Calculated properties

Q: What does DFT-PBEsol give for Hf2InS (R3m)?
A: The orientationally averaged ρλ figure of merit is 16.15 10⁻¹⁶ Ω m², the ρλ figure of merit for basal-plane transport is 12.46 10⁻¹⁶ Ω m², the c-axis resistivity–mean free path product is 39.74 10⁻¹⁶ Ω m², the isotropic Poisson ratio (VRH) is 0.317, the longitudinal sound velocity vl (polycrystalline) is 4.181 km s⁻¹ and the S-wave velocity of the polycrystalline material is 2.163 km s⁻¹.

Q: What does DFT-PBEsol give for ZrIn₂Ga (#123)?
A: The orientationally averaged ρλ figure of merit is 13.60 10⁻¹⁶ Ω m², the ρλ figure of merit for basal-plane transport is 13.44 10⁻¹⁶ Ω m², the c-axis resistivity–mean free path product is 13.94 10⁻¹⁶ Ω m², the isotropic Poisson ratio (VRH) is 0.294, the longitudinal sound velocity vl (polycrystalline) is 4.313 km s⁻¹ and the S-wave velocity of the polycrystalline material is 2.330 km s⁻¹.

Q: What does DFT-PBEsol give for CuAu₂In (#123)?
A: The orientationally averaged ρλ figure of merit is 8.674 10⁻¹⁶ Ω m², the ρλ figure of merit for basal-plane transport is 8.876 10⁻¹⁶ Ω m², the c-axis resistivity–mean free path product is 8.298 10⁻¹⁶ Ω m², the isotropic Poisson ratio (VRH) is 0.411, the longitudinal sound velocity vl (polycrystalline) is 3.478 km s⁻¹ and the S-wave velocity of the polycrystalline material is 1.351 km s⁻¹.